{"compound": "BaCaF2", "space_group": "R-3m", "method": "DFT (PBEsol)", "remark": "without LO-TO splitting", "maximum zone-center phonon frequency (no LO-TO splitting) [1/cm]": 310}